DFT results

Q: What does r2SCAN+rVV10 give for SnTe in Pnma (at 3 GPa)?
A: The maximum first-shell Sn–neighbour separation r_max is 2.981 Å and the ΔV/V is -9.011 %.